DFT results

GAM predicts that YAg4Zn2 (#139) has a volume of the conventional unit cell (Z = 2) of 278.5 Å³.
PBEsol predicts that Pt3Au5 (#166) (remark: doubtful: two programs disagree under PBEsol) has a unit cell volume (hexagonal axes) of 388.7 Å³ and a number of atoms in the cell of 24.
PET-OMAD-S (machine-learned potential) gives K2HgSnTe4 (I-42m) a unit cell volume (16 atoms) of 527.1 Å³.
r2SCAN predicts that U2Pt2Cd (P4/mbm) has a cell volume V (10 atoms) of 225.9 Å³.
MACE-MPA-0 (machine-learned potential) predicts that ordered Ge0.75Si0.25 (#12) has a cell volume of 359.6 Å³, a number of atoms in the cell of 16 and a volume per atom of 22.47 Å³.
MACE-MPA-0 (machine-learned potential) predicts that HfAl (Imma) has a unit cell volume of 150.9 Å³ and a number of atoms in the cell of 8.
PET-OMat-S (machine-learned potential) gives ZrNbAu2 (#38) a cell volume V of 150.3 Å³, a number of atoms in the cell of 8 and a volume per atom of 18.79 Å³.
r2SCAN gives cubic BaZrO3 (Pm-3m) a volume of the conventional unit cell of 74.42 Å³ and a number of formula units Z of 1.